Computed values

DFT (PBE) run on NbAl2 (P6/mmm) finished: unit-cell volume = 49.39 Å³, number of formula units Z = 1, volume per atom = 16.46 Å³
r2SCAN meta-GGA run on half-Heusler ZrNiSi finished: cell volume V (Z = 4) = 194.5 Å³
AM05 run on Ti3SnO (Pm-3m) finished: conventional cell volume = 72.00 Å³, number of formula units Z = 1
DFT (PBEsol) run on TiPtAl5 (P4/mmm) finished: unit-cell volume (Z = 1) = 113.7 Å³
DFT (PBEsol) run on orthorhombic Pt3Si finished: unit cell volume (Z = 4) = 233.6 Å³, volume per atom = 14.60 Å³
r2SCAN meta-GGA run on ZrNbAl (Pmmm) finished: cell volume (30 atoms) = 561.6 Å³
r2SCAN meta-GGA run on BaNbO3 (P6_3/mmc) finished: cell volume V (20 atoms) = 291.2 Å³
MACE-MPA-0 (machine-learned potential) run on ordered Mg0.5Zn0.5GeO2 (Cm) finished: unit cell volume (32 atoms) = 432.9 Å³, volume per atom = 13.53 Å³
r2SCAN meta-GGA run on Li2BeTe2 (I-42d) finished: unit cell volume (20 atoms) = 433.4 Å³
DFT (PBE) run on B31 nickel monosilicide finished: unit-cell volume (Z = 4) = 97.76 Å³
PET-OMat-S (machine-learned potential) run on PbSnCl4 (R-3m) finished: cell volume V (hexagonal axes) = 517.4 Å³, number of atoms in the cell = 18
B3LYP run on Ca27SnC27Se8 (P-6m2) finished: unit cell volume (Z = 1) = 1244 Å³, volume per atom = 19.74 Å³